DFT results

Formula  Space group  Functional  Electron density of states mass [m_e]  Effective density of conduction states at 300 K [per cm³]  Distance to the next conduction band of its spin [eV]  Hole mass [m_e]  Hole density of states mass [m_e]  Effective density of valence states at 300 K [per cm³]
MnGeO2Br  P21/m  r2SCAN+U+rVV10  6.8  4.4e+20  0.00  4.9  9.0  6.8e+20